Computed values

1. V4PdIn intermetallic [Cmmm]: BEEF-vdW (remark: doubtful: it includes the strain energy of another functional's geometry) ΔH_f -0.06 eV per atom
2. GdAtCl2 [C2/m]: r2SCAN+rVV10 ΔH_f -2.18 eV per atom
3. Ti2AgIn3 [P4/mmm]: r2SCAN meta-GGA ΔH_f -0.17 eV per atom
4. La3Si2 (lanthanum silicide) [P4/mbm]: r2SCAN+D3 ΔH_f -0.72 eV per atom
5. Sr2CaBN3 [P4/mmm]: rSCAN (remark: doubtful: it includes the strain energy of another functional's geometry) ΔH_f -1.12 eV per atom
6. C11H17Cl3O4 [P21]: r2SCAN+rVV10 ΔH_f -0.37 eV per atom
7. rutile IrO2: BLYP ΔH_f -0.90 eV per atom [measured: formation enthalpy -241.5 kJ/mol (298 K)]
8. FeTc2O8 (iron technetium oxide) [C2/m]: r2SCAN+rVV10 ΔH_f -1.52 eV per atom
9. Zr2PdCu intermetallic [P4/mmm]: DFT (PBEsol) ΔH_f -0.37 eV per atom
10. Cu2Sb-type MnAlGe: r2SCAN meta-GGA ΔH_f -0.20 eV per atom
11. Ga2SiO3 [P1], non-spin-polarized: r2SCAN meta-GGA ΔH_f -1.99 eV per atom
12. LuTaO4 [Cmc21]: r2SCAN meta-GGA ΔH_f -3.42 eV per atom
13. Ca2PbSnO6 [P21/c]: SevenNet-0+D3(BJ) (machine-learned potential) ΔH_f -2.14 eV per atom
14. Rb2TlScBr6 (rubidium thallium scandium bromide) [R-3]: r2SCAN+rVV10 ΔH_f -1.78 eV per atom
15. MgFe3O(PO4)3 [P21/m]: r2SCAN+U ΔH_f -2.29 eV per atom
16. BiTiSbO6 [P312]: vdW-DF-cx ΔH_f -2.00 eV per atom